tetragonal rubidium copper trichloride in I4/mcm, no. 140 by r²SCAN+rVV10 => unit cell volume (20 atoms) 471.6 Å³
rhombohedral Zr2Ti3Ir in R-3m, no. 166 by DFT (r2SCAN) => cell volume (hexagonal axes) 329.8 Å³, number of atoms in the cell 18, volume per atom 18.32 Å³